First-principles data

marcasite FeTe2 (Pnnm); DFT-PBE; cell volume (Z = 2) 127.5 Å³
ZnTlAlO4 (R3m); DFT-r2SCAN; cell volume (hexagonal axes) 246.7 Å³; number of atoms in the cell 21
ScTa2AlC2 (P63/mmc); DFT-PBEsol; cell volume 162.8 Å³; number of atoms in the cell 12
Li7TaO6 (P1); DFT-r2SCAN; cell volume 124.9 Å³; number of atoms in the cell 14
C13H6F3I2N (P212121); DFT (LDA); cell volume (Z = 4) 1277 Å³
Pd6Pt2Ag (Immm); DFT-r2SCAN; cell volume 273.6 Å³; number of atoms in the cell 18
Cs2RbMnO4 (Imm2); DFT-HSE06; cell volume (16 atoms) 371.6 Å³; volume per atom 23.23 Å³
Sc3Ti3FeBiSb (P-62c); SevenNet-0 (machine-learned potential); cell volume (18 atoms) 362.5 Å³; volume per atom 20.14 Å³
MgHf4Zr5 (P4/mmm); DFT-r2SCAN; cell volume 229.2 Å³; number of formula units Z 1
CoPtAs (P4/nmm); DFT-PBEsol; cell volume 81.30 Å³; number of atoms in the cell 6
hexagonal close-packed Ni; WC; cell volume (2 atoms) 20.95 Å³; volume per atom 10.48 Å³
CdSeS (P213); DFT-r2SCAN; cell volume (12 atoms) 276.1 Å³
BaCo2Al9 (P6/mmm); DFT-PBE; cell volume (Z = 1) 215.6 Å³
V2WC2 (R3m); DFT-r2SCAN; cell volume (hexagonal axes, 15 atoms) 158.0 Å³
MnCu3O4 (Fmmm); DFT-PBEsol (remark: doubtful); cell volume 346.6 Å³; number of atoms in the cell 32; volume per atom 10.83 Å³
Ba2SrZr3O9 (P4/mmm); MACE-MPA-0 (machine-learned potential); cell volume (15 atoms) 228.1 Å³
CaLuAlO4 (Pc); DFT-r2SCAN; cell volume (Z = 2) 154.8 Å³; volume per atom 11.06 Å³
IrSnSe4 (P2/m); r²SCAN+D3(BJ); cell volume 133.0 Å³; number of formula units Z 1; volume per atom 22.17 Å³
HfZrSi8C10 (Cm); PET-OMat-S (machine-learned potential); cell volume 460.9 Å³; number of formula units Z 2
MgHfN2 (I41/amd); WC; cell volume 178.4 Å³; number of formula units Z 4; volume per atom 11.15 Å³
YGaAl3N5 (Imm2); PET-OMat-S (machine-learned potential); cell volume 244.2 Å³; number of atoms in the cell 20
Sn2P2Se6 (P21/c); rev-vdW-DF2; cell volume (20 atoms) 506.2 Å³
Cu (Fm-3m); WC; cell volume (4 atoms) 45.71 Å³
Ti2Mo2CN (Imm2); PET-OMat-S (machine-learned potential); cell volume 151.9 Å³; number of formula units Z 2; volume per atom 12.66 Å³
Li3Ag (Fm-3m); PET-MAD-S 1.6 (machine-learned potential); cell volume 264.2 Å³; number of atoms in the cell 16
Pd3PtTe6 (R3m); MACE-MPA-0 (machine-learned potential); cell volume (hexagonal axes) 743.8 Å³; number of atoms in the cell 30
Ga6PAs5 (P3m1); DFT-PBEsol; cell volume (Z = 1) 266.9 Å³
14H-SiC (P3m1); DFT-PBEsol; cell volume 289.2 Å³; number of atoms in the cell 28
tetragonal YC2 (I4/mmm); DFT (LDA); cell volume (6 atoms) 78.21 Å³
NaGaBr3 (R-3); DFT-r2SCAN; cell volume (hexagonal axes) 929.1 Å³; number of formula units Z 6
Ni4FeO5 (I4/m); DFT-r2SCAN; cell volume 184.0 Å³; number of formula units Z 2
HgZnS2 (P3m1); DFT-r2SCAN; cell volume 271.3 Å³; number of formula units Z 3; volume per atom 22.61 Å³